Computed values

* monoclinic LiTaSiO5 (#14): r²SCAN unsigned quadrupole coupling constant (QCC) of Ta 704 MHz, Ta NQR frequency ν_NQR (highest line) 141 MHz, electric field gradient Vzz at Si -1.09 ×10²¹ V/m², EFG asymmetry parameter η at the Si site 0.24
* Tl2PbCu(NO2)6 (Fmmm): r2SCAN+U unsigned quadrupole coupling constant (QCC) of Cu 81.6 MHz, Cu NQR frequency ν_NQR (highest line) 41.0 MHz
* trigonal LaScRh2Ga2 (#164): r²SCAN unsigned quadrupole coupling constant (QCC) of Sc 22.9 MHz, Sc NQR frequency ν_NQR (highest line) 4.91 MHz, electric field gradient Vzz at Rh 1.30 ×10²¹ V/m², EFG asymmetry parameter η at the Rh site 0.00, electric field gradient Vzz at Ga 2.02 ×10²¹ V/m², EFG asymmetry parameter η at the Ga site 0.00
* trigonal BaHgNpBr6 (#149): r2SCAN+rVV10 unsigned quadrupole coupling constant (QCC) of Br 73.8 MHz, Br NQR frequency ν_NQR (highest line) 39.1 MHz
* orthorhombic Na4Zn2GeSi (#38): r²SCAN unsigned quadrupole coupling constant (QCC) of Ge 5.82 MHz, Ge NQR frequency ν_NQR (highest line) 0.970 MHz, electric field gradient Vzz at Si 0.54 ×10²¹ V/m², EFG asymmetry parameter η at the Si site 0.20
* tetragonal Hf2CoAl8 (#123): r²SCAN unsigned quadrupole coupling constant (QCC) of Co 29.0 MHz, Co NQR frequency ν_NQR (highest line) 6.21 MHz
* hexagonal LaPd4Cu (#187): r²SCAN unsigned quadrupole coupling constant (QCC) of Cu 28.3 MHz, Cu NQR frequency ν_NQR (highest line) 14.2 MHz
* trigonal Sr2MgNiSn6 (#164): r²SCAN unsigned quadrupole coupling constant (QCC) of Mg 0.252 MHz, Mg NQR frequency ν_NQR (highest line) 0.075 MHz, electric field gradient Vzz at Ni -1.10 ×10²¹ V/m², EFG asymmetry parameter η at the Ni site 0.00, unsigned quadrupole coupling constant (QCC) of Ni 4.32 MHz, Ni NQR frequency ν_NQR (highest line) 2.16 MHz